Computed values

Crystal & Space group & Method & Result \\
\hline
orthorhombic Ba₂AgSi & #38 & DFT (r2SCAN) & ρλ product along the least favorable axis 88.5 ×10⁻¹⁶ Ω m²; degree of spin polarization of the current -5 % \\
tetragonal LaNi₂GeP & #129 & DFT (r2SCAN) & ρλ product along the least favorable axis 20.2 ×10⁻¹⁶ Ω m² \\
tetragonal CaY₂Zn₂ & #127 & DFT (r2SCAN) & ρλ product along the least favorable axis 41.3 ×10⁻¹⁶ Ω m² \\
rhombohedral Ca₃YRh₈ & #160 & DFT (r2SCAN) & ρλ product along the least favorable axis 11.0 ×10⁻¹⁶ Ω m² \\
monoclinic Sc₂Cr₂C₃ & #12 & DFT (r2SCAN) & ρλ product along the least favorable axis 80.9 ×10⁻¹⁶ Ω m² \\
orthorhombic Y₃Co₂Si₇ & #65 & DFT (r2SCAN) & ρλ product along the least favorable axis 37.8 ×10⁻¹⁶ Ω m² \\
tetragonal ScRh₄ZnIn₂ & #123 & DFT (r2SCAN) & ρλ product along the least favorable axis 28.3 ×10⁻¹⁶ Ω m² \\
monoclinic Ti₂Nb & #11 & DFT (r2SCAN) & ρλ product along the least favorable axis 24.5 ×10⁻¹⁶ Ω m²; degree of spin polarization of the current 2 % \\
monoclinic Nb₆C₅O & #12 & DFT (r2SCAN) & ρλ product along the least favorable axis 16.0 ×10⁻¹⁶ Ω m² \\
tetragonal La₈NiRh₅ & #82 & DFT (r2SCAN) & ρλ product along the least favorable axis 32.2 ×10⁻¹⁶ Ω m² \\
tetragonal Hf₂MnCo₂Al₅ & #127 & DFT (r2SCAN) & ρλ product along the least favorable axis 33.8 ×10⁻¹⁶ Ω m² \\
orthorhombic TaNb₁₂Rh₃ & #47 & DFT (r2SCAN) & ρλ product along the least favorable axis 22.7 ×10⁻¹⁶ Ω m² \\
monoclinic Sc₂V₄Ga₃C₃ & #15 & DFT (r2SCAN) & ρλ product along the least favorable axis 37.8 ×10⁻¹⁶ Ω m²; degree of spin polarization of the current 4 % \\
monoclinic Pd₆CuIn₃ & #11 & DFT (r2SCAN) & ρλ product along the least favorable axis 18.4 ×10⁻¹⁶ Ω m² \\
InSb-IV & Cmcm & r2SCAN+rVV10 & ρλ product along the least favorable axis 46.2 ×10⁻¹⁶ Ω m² \\
hexagonal WMoRh₆ & #187 & DFT (r2SCAN) & ρλ product along the least favorable axis 10.6 ×10⁻¹⁶ Ω m² \\
tetragonal YFeSi & #129 & DFT (r2SCAN) & ρλ product along the least favorable axis 60.6 ×10⁻¹⁶ Ω m²; degree of spin polarization of the current 52 % \\
orthorhombic LaRh₂Al₃ & #63 & DFT (r2SCAN) & ρλ product along the least favorable axis 19.8 ×10⁻¹⁶ Ω m² \\
hexagonal Ca₂Ag & #189 & DFT (r2SCAN) & ρλ product along the least favorable axis 21.1 ×10⁻¹⁶ Ω m² \\
V3Rh3Pd2 & Immm & DFT (r2SCAN) & ρλ product along the least favorable axis 22.9 ×10⁻¹⁶ Ω m² \\
Zr8Co2Rh & C2/m & DFT (r2SCAN) & ρλ product along the least favorable axis 31.0 ×10⁻¹⁶ Ω m² \\
Mg3CuSn & Pmma & DFT (r2SCAN) & ρλ product along the least favorable axis 16.1 ×10⁻¹⁶ Ω m² \\
tetragonal CuFe₃Cr₈S₁₆ & #115 & DFT (r2SCAN) & ρλ product along the least favorable axis 159 ×10⁻¹⁶ Ω m²; degree of spin polarization of the current 100 % \\
monoclinic Zr₂Ni₂Si & #15 & DFT (r2SCAN) & ρλ product along the least favorable axis 18.1 ×10⁻¹⁶ Ω m² \\
Ba2Au3Sn & Pmm2 & DFT (r2SCAN) & ρλ product along the least favorable axis 38.8 ×10⁻¹⁶ Ω m² \\
orthorhombic Sc₃Zn₃Ga & #44 & DFT (r2SCAN) & ρλ product along the least favorable axis 86.8 ×10⁻¹⁶ Ω m² \\
tetragonal AgZn₈Ga₅ & #82 & DFT (r2SCAN) & ρλ product along the least favorable axis 19.0 ×10⁻¹⁶ Ω m² \\
tetragonal La₂YAlO & #123 & DFT (r2SCAN) & ρλ product along the least favorable axis 16.4 ×10⁻¹⁶ Ω m² \\
monoclinic Ba₄Pd₄Si₃ & #15 & DFT (r2SCAN) & ρλ product along the least favorable axis 63.9 ×10⁻¹⁶ Ω m² \\
La2Cu5Ga & Cmcm & DFT (r2SCAN) & ρλ product along the least favorable axis 25.8 ×10⁻¹⁶ Ω m² \\
tetragonal HfZr₄Ag & #123 & DFT (r2SCAN) & ρλ product along the least favorable axis 27.8 ×10⁻¹⁶ Ω m² \\
ScCrRh4Ga2 & P4/mmm & DFT (r2SCAN) & ρλ product along the least favorable axis 41.8 ×10⁻¹⁶ Ω m² \\